First-principles data

r2SCAN meta-GGA run on Na₃VS₄ (sodium vanadium sulfide) (space group P4̄2₁c, tetragonal) finished: unit cell volume = 350.4 Å³, number of formula units Z = 2, volume per atom = 21.90 Å³
rVV10 run on BiO₄I (space group Pca2₁, orthorhombic) finished: unit cell volume (24 atoms) = 369.4 Å³
r²SCAN+rVV10 run on Li5CuBi2 (space group I-42d) finished: unit cell volume (Z = 4) = 567.0 Å³
r2SCAN meta-GGA run on Be₂SSe (space group I4̄2d, tetragonal) finished: unit cell volume = 252.1 Å³, number of formula units Z = 4, volume per atom = 15.76 Å³
HSE06 hybrid DFT run on intermetallic YScSn₂ (space group Pm, monoclinic) finished: unit cell volume (4 atoms) = 102.3 Å³
DFT (PBEsol) run on Pt₃BiSb₂ (platinum bismuth antimonide) (space group Cmcm, orthorhombic) finished: unit cell volume (Z = 4) = 510.7 Å³, volume per atom = 21.28 Å³
r2SCAN meta-GGA run on HfZr3Zn2Al6 (space group R3m) finished: unit cell volume (hexagonal axes) = 616.5 Å³, number of atoms in the cell = 36
DFT (PBEsol) run on LaCoGe₆ (lanthanum cobalt germanide) (space group P4/mmm, tetragonal) finished: unit cell volume = 150.7 Å³, number of atoms in the cell = 8, volume per atom = 18.84 Å³
DFT (PBEsol) run on ScLuB₂O₆ (space group R3̄, rhombohedral) finished: unit cell volume (hexagonal axes, Z = 3) = 316.3 Å³, volume per atom = 10.54 Å³
DFT (PBEsol) run on SrCaAg4Ge2S8 (space group P222) finished: unit cell volume (16 atoms) = 340.8 Å³, volume per atom = 21.30 Å³
r2SCAN meta-GGA run on InGaN2 (space group Pmc21) finished: unit cell volume = 106.7 Å³, number of atoms in the cell = 8
MACE-MPA-0 (machine-learned potential) run on intermetallic TaMnNi₃Rh₃ (space group Amm2, orthorhombic) finished: unit cell volume = 214.9 Å³, number of atoms in the cell = 16, volume per atom = 13.43 Å³